Simulation summary

| compound | symmetry | functional | remark | result |
|---|---|---|---|---|
| antiperovskite SnCa<sub>3</sub>O | - | DFT-LDA | - | conventional cell volume 104.0 Å³; number of formula units Z 1; volume per atom 20.79 Å³ |
| ZrSrO<sub>3</sub> | Pnma | GGA-PBEsol | - | conventional cell volume 274.3 Å³; number of formula units Z 4; volume per atom 13.71 Å³ |
| Ni<sub>7</sub>Cr | P4/mmm | r²SCAN | - | conventional cell volume (8 atoms) 86.08 Å³ |
| ordered Cs<sub>0.5</sub>Rb<sub>0.5</sub>NaZr<sub>0.5</sub>Ti<sub>0.5</sub>O<sub>3</sub> | Amm2 | r²SCAN | - | conventional cell volume (24 atoms) 392.1 Å³; volume per atom 16.34 Å³ |
| Ti4Co9Be5 | P-3m1 | r²SCAN | - | conventional cell volume 187.7 Å³; number of formula units Z 1 |
| MgSrBaAs<sub>2</sub> | Cmc2<sub>1</sub> | r²SCAN | - | conventional cell volume (Z = 4) 611.7 Å³ |
| Ga<sub>3</sub>InZn<sub>4</sub>Zr<sub>8</sub> | Immm | PET-OMAD-S (machine-learned potential) | - | conventional cell volume 586.4 Å³; number of formula units Z 2 |
| Ag<sub>3</sub>Mg | I4/mmm | r²SCAN | - | conventional cell volume 139.4 Å³; number of atoms in the cell 8 |
| ZrCl<sub>4</sub> | P2/c | r2SCAN+D3(BJ) | doubtful | conventional cell volume 272.7 Å³; number of atoms in the cell 10 |
| InGa6Sb3As4 | R3m | SevenNet-l3i5 (machine-learned potential) | - | conventional cell volume (hexagonal axes, 42 atoms) 1134 Å³ |
| HfGe | Fm-3m | GGA-PBEsol | - | conventional cell volume (Z = 4) 154.8 Å³ |
| HoCuAl | P-62m | r²SCAN | - | conventional cell volume (9 atoms) 167.2 Å³ |
| Bi<sub>2</sub>Au<sub>2</sub>EuCa | P3m1 | r2SCAN+rVV10 | - | conventional cell volume 157.8 Å³; number of atoms in the cell 6 |
| LiPF<sub>6</sub> | Fm-3m | optB88-vdW | - | conventional cell volume (32 atoms) 392.1 Å³ |
| NbVMn2 | P4/mmm | GGA-PBEsol | - | conventional cell volume (Z = 1) 50.69 Å³; volume per atom 12.67 Å³ |
| In<sub>2</sub>Zn<sub>2</sub>PNO<sub>2</sub> | Pm | r²SCAN | - | conventional cell volume 125.8 Å³; number of formula units Z 1 |
| WSiGe | Amm2 | PET-OMAD-S (machine-learned potential) | - | conventional cell volume (12 atoms) 172.2 Å³ |
| Nb<sub>2</sub>Hf<sub>2</sub>CN<sub>2</sub> | Imm2 | SG4 | - | conventional cell volume 175.7 Å³; number of atoms in the cell 14; volume per atom 12.55 Å³ |
| YZrAl4 | F-43m | GGA-PBEsol | - | conventional cell volume (Z = 4) 444.6 Å³ |
| In2GaAl2As5 | R3m | r²SCAN | - | conventional cell volume (hexagonal axes) 750.7 Å³; number of formula units Z 3 |
| Ba2Fe2Rh2BiAs3 | C2 | r2SCAN+rVV10 | - | conventional cell volume (Z = 2) 432.2 Å³; volume per atom 21.61 Å³ |
| GaZrRh<sub>2</sub> | I4/mmm | r²SCAN | - | conventional cell volume 124.1 Å³; number of formula units Z 2 |
| Al<sub>2</sub>Ir<sub>2</sub>La | P4/nmm | GGA-PBE | - | conventional cell volume (Z = 2) 191.4 Å³ |
| ZnMgSe<sub>2</sub> | P3m1 | PET-MAD-S 1.6 (machine-learned potential) | - | conventional cell volume 98.18 Å³; number of formula units Z 1; volume per atom 24.54 Å³ |
| IrSrO<sub>4</sub> | Pbcn | r²SCAN | - | conventional cell volume 361.9 Å³; number of formula units Z 4 |
| Nb<sub>3</sub>Ta<sub>3</sub>CN<sub>2</sub> | P3m1 | MACE-MPA-0 (machine-learned potential) | - | conventional cell volume (Z = 1) 122.1 Å³ |
| Ge4SnSSe4 | R3m | r2SCAN+rVV10 | - | conventional cell volume (hexagonal axes) 699.4 Å³; number of formula units Z 3 |
| NaScTi2O6 | R3 | r²SCAN | - | conventional cell volume (hexagonal axes) 328.3 Å³; number of atoms in the cell 30 |
| WICl<sub>2</sub> | Amm2 | HSE06+D3 | - | conventional cell volume 441.6 Å³; number of atoms in the cell 16; volume per atom 27.60 Å³ |
| Fe<sub>4</sub>HoB | P6/mmm | r2SCAN+rVV10 | - | conventional cell volume (12 atoms) 153.8 Å³ |
| Hf3ZrMo2Ge4 | Amm2 | PET-OMat-S (machine-learned potential) | - | conventional cell volume 353.7 Å³; number of formula units Z 2 |
| SnP<sub>2</sub>S<sub>6</sub> | R3 | HSE | - | conventional cell volume (hexagonal axes) 704.7 Å³; number of formula units Z 3 |